Calculated properties

## Be1 Ca1 Cd11 O24 Zn11 (P1, No. 1)
B3LYP results
unit cell volume (Z = 1): 686.9 Å³

## N2 O7 W1 (P21, No. 4)
r²SCAN+rVV10 results
cell volume V (Z = 8): 1040 Å³

## Na3TaTe4 (I-43m)
r²SCAN+rVV10 results
unit cell volume (Z = 2): 505.4 Å³

## Be2 P2 Sr1 (P-3m1, No. 164)
DFT-PBEsol results
cell volume V: 84.54 Å³
number of formula units Z: 1

## Ga2AlP3 (P3m1)
DFT-PBE results
unit cell volume (Z = 1): 125.1 Å³
volume per atom: 20.85 Å³

## NaCl-type thallium iodide
DFT (r2SCAN) results
volume of the conventional unit cell (Z = 4): 350.6 Å³

## Ca2 Sb2 Se1 Sr2 (I4/mmm, No. 139)
TPSSh results
cell volume V: 491.4 Å³
number of atoms in the cell: 14

## Mo2 W1 (P-3m1, No. 164)
MACE-MPA-0 (machine-learned potential) results
cell volume: 97.68 Å³
number of atoms in the cell: 6

## Al1 Ga1 N2 (P3m1, No. 156)
DFT-PBE results
conventional cell volume: 44.79 Å³
number of formula units Z: 1
volume per atom: 11.20 Å³

## Ag4 Ge2 Hg1 S7 (Cc, No. 9)
hybrid DFT (HSE06) results
unit cell volume: 1291 Å³
number of atoms in the cell: 56

## Ge4 Ir3 Pt1 (P4/mmm, No. 123)
PET-OMAD-S (machine-learned potential) results
cell volume V: 117.1 Å³
number of atoms in the cell: 8
volume per atom: 14.64 Å³

## Lu1 O7 Sc1 Si2 (C2, No. 5)
PET-OMAD-S (machine-learned potential) results
cell volume (Z = 2): 264.7 Å³
volume per atom: 12.03 Å³

## sodium bismuth titanate (Pmm2, No. 25)
DFT-PBEsol results
remark: doubtful: it relaxed to a cell whose proportions differ from the given one's by over 8%
unit cell volume: 121.4 Å³
number of atoms in the cell: 10
volume per atom: 12.14 Å³

## GdCu4Al8 (I4/mmm)
DFT (r2SCAN) results
volume of the unit cell: 390.3 Å³
number of formula units Z: 2

## Ag2SnTeO6 (R3)
r²SCAN+D3(BJ)-ATM results
unit cell volume (hexagonal axes): 411.5 Å³
number of atoms in the cell: 30

## Mo1 S2 Te2 Ti1 (P-6m2, No. 187)
optB88-vdW results
unit cell volume (6 atoms): 133.8 Å³